First-principles data

| formula | symmetry | method | remark | unit cell volume [Å³] | number of atoms in the cell |
|---|---|---|---|---|---|
| Co3NiGeSi3 | #6 | SevenNet-l3i5 (machine-learned potential) | doubtful: it relaxed to a cell whose proportions differ from the given one's by over 8% | 97.26 | 8 |